Calculated properties

Formula	Space group	Functional	Width of the energy range where the principal components of Re ε differ in sign [eV]	Mean imaginary part of the interband dielectric function from 800 to 2500 nm
Mg<sub>2</sub>HfZn<sub>6</sub>	Immm	DFT-r2SCAN	0.00	55
Ca3CuIn3Sn2	P-62m	DFT-r2SCAN	0.01	33
CaPd<sub>2</sub>P<sub>2</sub>	P4/mmm	DFT-r2SCAN	0.00	26
Sr<sub>6</sub>AgAu<sub>5</sub>	Cmmm	DFT-r2SCAN	0.00	4.8
CaMgZn	P4/nmm	DFT-r2SCAN	0.00	30
Zr<sub>2</sub>Ni<sub>6</sub>Cu	C2/m	DFT-r2SCAN	0.00	57
TaNbWMo<sub>3</sub>	P2<sub>1</sub>/m	DFT-r2SCAN	0.00	38
Ni<sub>3</sub>BAs	C2/m	DFT-r2SCAN	0.00	43
Ti<sub>5</sub>IrZn<sub>4</sub>	P4/mmm	DFT-r2SCAN	0.00	33
Ca5Pt3	I4/mcm	DFT-r2SCAN	0.00	30
ZrAu<sub>6</sub>Al<sub>2</sub>	P-3m1	DFT-r2SCAN	0.00	40
Nb<sub>4</sub>Ru	C2/m	DFT-r2SCAN	0.00	67